Calculated properties

According to harmonic phonons (r2SCAN+U, with PBEsol+U's Born charges), Li$_7$Mn$_2$O$_6$F$_3$ (space group C2/m) has a vibrational entropy at 298 K by r2SCAN+U of 263 J/(mol K), a lowest phonon among the waves that double the cell (negative if imaginary) by r2SCAN+U of 43 cm⁻¹, a ratio of the lowest phonon gap's upper edge to its lower (1 if there is no gap) by r2SCAN+U of 1, a highest phonon at Γ without the LO shift by r2SCAN+U of 725 cm⁻¹, a most imaginary phonon (negative, or 0 if there is none) by r2SCAN+U of 0 cm⁻¹ and a lowest optical phonon at Γ (negative if imaginary) by r2SCAN+U of 80 cm⁻¹. According to harmonic phonons (r2SCAN+U, with PBEsol+U's Born charges), CaCoSi2O6 (space group C2/c) has a vibrational entropy at 298 K by r2SCAN+U of 156 J/(mol K), a lowest phonon among the waves that double the cell (negative if imaginary) by r2SCAN+U of 77 cm⁻¹, a ratio of the lowest phonon gap's upper edge to its lower (1 if there is no gap) by r2SCAN+U of 1.07, a highest phonon at Γ without the LO shift by r2SCAN+U of 1049 cm⁻¹, a most imaginary phonon (negative, or 0 if there is none) by r2SCAN+U of 0 cm⁻¹ and a lowest optical phonon at Γ (negative if imaginary) by r2SCAN+U of 109 cm⁻¹. According to harmonic phonons (r2SCAN+U, with PBEsol+U's Born charges), LiCo$_2$AlO$_4$ (space group Pc) has a vibrational entropy at 298 K by r2SCAN+U of 136.0 J/(mol K), a lowest phonon among the waves that double the cell (negative if imaginary) by r2SCAN+U of 73 cm⁻¹, a ratio of the lowest phonon gap's upper edge to its lower (1 if there is no gap) by r2SCAN+U of 1.18, a highest phonon at Γ without the LO shift by r2SCAN+U of 735 cm⁻¹, a most imaginary phonon (negative, or 0 if there is none) by r2SCAN+U of 0 cm⁻¹ and a lowest optical phonon at Γ (negative if imaginary) by r2SCAN+U of 112 cm⁻¹.